Calculated properties

Au3SnBi3 (space group R-3) was studied in r²SCAN+rVV10, where its intensity reflection coefficient at 450 nm equals 66 %, its intensity reflection coefficient at 550 nm equals 69 %, its intensity reflection coefficient at 633 nm equals 69 % and its intensity reflection coefficient at 650 nm equals 69 %.

Y2Pt3AgSn4 (space group P-4m2) was studied in r²SCAN, where its intensity reflection coefficient at 450 nm equals 44 %, its intensity reflection coefficient at 550 nm equals 46 %, its intensity reflection coefficient at 633 nm equals 49 % and its intensity reflection coefficient at 650 nm equals 48 %.

Within r²SCAN, Ag2Au3In (space group Cmmm) is found to have an intensity reflection coefficient at 450 nm of 66 %, an intensity reflection coefficient at 550 nm of 77 %, an intensity reflection coefficient at 633 nm of 79 % and an intensity reflection coefficient at 650 nm of 80 %.

Within r²SCAN, La2Rh4SnP3 (space group P-4m2) is found to have an intensity reflection coefficient at 450 nm of 44 %, an intensity reflection coefficient at 550 nm of 46 %, an intensity reflection coefficient at 633 nm of 48 % and an intensity reflection coefficient at 650 nm of 48 %.